DFT results

formula; space group; case; method; ΔE vs. the undeformed cell [meV per atom]; average of the two in-plane principal stresses (tension taken as positive) [GPa]
Mo2NbTa; Pmmm; ε_biax = -3% in the (010) plane; MACE-MPA-0 (machine-learned potential); 34.02; -11.47
LiScNiSi; F-43m; +1.2% biaxial strain in the (001) plane; rev-vdW-DF2; 2.293; 2.379
AlLuY2O6; R-3; ε_biax = +1% in the (10-10) plane; r2SCAN; 2.166; 2.833
AuSi4Sb2; C2/m; ε_biax = +1% in the (001) plane; PET-OMAD-S (machine-learned potential); 1.768; 1.343